When Si2BP (space group I-42d) is calculated with r²SCAN, the hole Fröhlich coupling constant is 0.105, the binding energy of the hole polaron is 8.6 meV, the polaron-renormalized hole effective mass is 0.35 mₑ and the effective longitudinal optical phonon frequency is 82 meV.
We ran r²SCAN on Li2TaNbO6 (space group R3) and found that its hole Fröhlich coupling constant is 3.61, its binding energy of the hole polaron is 320 meV, its polaron-renormalized hole effective mass is 5.2 mₑ and its effective longitudinal optical phonon frequency is 84 meV.
When BaSrZnAs2 (space group Cmc21) is calculated with r2SCAN+rVV10 and r2SCAN, the hole Fröhlich coupling constant is 0.753, the binding energy of the hole polaron is 17 meV, the polaron-renormalized hole effective mass is 0.37 mₑ and the effective longitudinal optical phonon frequency is 22 meV.
When Sn$_{2}$CdBeAs$_{4}$ (space group I$\bar{4}$2m, No. 121) is calculated with r2SCAN+rVV10 and r2SCAN, the hole Fröhlich coupling constant is 0.124, the binding energy of the hole polaron is 3.3 meV, the polaron-renormalized hole effective mass is 0.32 mₑ and the effective longitudinal optical phonon frequency is 27 meV.
We ran r2SCAN+rVV10 and r2SCAN on Bi$_{2}$MgSr$_{2}$ (space group Cmc2$_{1}$, No. 36) and found that its hole Fröhlich coupling constant is 0.731, its binding energy of the hole polaron is 13 meV and its effective longitudinal optical phonon frequency is 18 meV.
When SmKGeSe$_{4}$ (space group P2$_{1}$, No. 4) is calculated with r2SCAN+rVV10 and r2SCAN, the hole Fröhlich coupling constant is 2.18, the binding energy of the hole polaron is 47 meV, the polaron-renormalized hole effective mass is 1.3 mₑ and the effective longitudinal optical phonon frequency is 21 meV.
We ran r²SCAN on HfLaF$_{7}$ (space group P2$_{1}$, No. 4) and found that its hole Fröhlich coupling constant is 26.0 and its effective longitudinal optical phonon frequency is 49 meV.
We ran r2SCAN+rVV10 and r2SCAN on Bi(HSeO3)(SeO3) (space group Cmc21) and found that its hole Fröhlich coupling constant is 5.41, its binding energy of the hole polaron is 255 meV and its effective longitudinal optical phonon frequency is 44 meV.
When ZnIn$_{2}$Te$_{4}$ (zinc indium telluride) (space group P$\bar{4}$2m, No. 111) is calculated with r2SCAN+rVV10 and r2SCAN, the hole Fröhlich coupling constant is 0.569, the binding energy of the hole polaron is 11 meV, the polaron-renormalized hole effective mass is 0.56 mₑ and the effective longitudinal optical phonon frequency is 20 meV.
When AlSiO$_{3}$ (space group P$\bar{3}$1m, No. 162) is calculated with r²SCAN, the hole Fröhlich coupling constant is 2.38, the binding energy of the hole polaron is 252 meV, the polaron-renormalized hole effective mass is 1.8 mₑ and the effective longitudinal optical phonon frequency is 102 meV.
When ZnBeSi$_{2}$As$_{4}$ (space group I$\bar{4}$, No. 82) is calculated with r²SCAN, the hole Fröhlich coupling constant is 0.131, the binding energy of the hole polaron is 5.8 meV and the effective longitudinal optical phonon frequency is 45 meV.
We ran r2SCAN+rVV10 and r2SCAN on TmOI (thulium oxide iodide) (space group P4/nmm, No. 129) and found that its hole Fröhlich coupling constant is 3.12, its binding energy of the hole polaron is 92 meV and its effective longitudinal optical phonon frequency is 28 meV.
We ran r²SCAN on CaO8P2Ti (space group C2/c) and found that its hole Fröhlich coupling constant is 7.55 and its effective longitudinal optical phonon frequency is 77 meV.
We ran r²SCAN on BaZrSi$_{3}$O$_{9}$ (barium zirconium trisilicate) (space group P$\bar{6}$c2, No. 188) and found that its hole Fröhlich coupling constant is 7.93 and its effective longitudinal optical phonon frequency is 59 meV.
When AlGaTeS (space group P3m1, No. 156) is calculated with r2SCAN+rVV10 and r2SCAN, the hole Fröhlich coupling constant is 0.424, the binding energy of the hole polaron is 17 meV and the effective longitudinal optical phonon frequency is 39 meV.
We ran r2SCAN+rVV10 and r2SCAN on Ba2SiSe5 (space group Cm) and found that its hole Fröhlich coupling constant is 2.91, its binding energy of the hole polaron is 46 meV, its polaron-renormalized hole effective mass is 1.6 mₑ and its effective longitudinal optical phonon frequency is 15 meV.